{"compound": "carbon ditelluride", "space_group": "#62", "method": "HSE06+D3", "calculated minimum direct band gap [eV]": 1.847, "harmonic mean of the directional hole effective masses [m_0]": 0.739}
{"compound": "trigonal lithium hexafluorozirconate", "system": "mobile electrons", "method": "HSE06 + spin-orbit coupling", "remark": "The electrons are so heavy that they may hop rather than move in bands, which the calculation assumes", "(S²σ/τ)_max at room temperature [×10¹⁰ W/(m K² s)]": 13, "(S²σ/τ)_max at T = 600 K [×10¹⁰ W/(m K² s)]": 14, "(S²σ/τ)_max at T = 900 K [×10¹⁰ W/(m K² s)]": 12}
{"compound": "strontium zinc oxide", "space_group": "#166", "system": "-2% (10-10) biaxial strain", "method": "DFT-r2SCAN", "remark": "without LO-TO splitting", "top zone-centre optical mode [cm^-1]": 792}
{"compound": "ordered Mg0.5Zn0.5Se", "space_group": "#31", "system": "Mg vacancy", "method": "r²SCAN+rVV10 with HSE06 band edges", "charge-state transition level (-/2-) referenced to the VBM [eV]": 1.55, "charge-state transition level (-/2-) under the CBM [eV]": 1.45}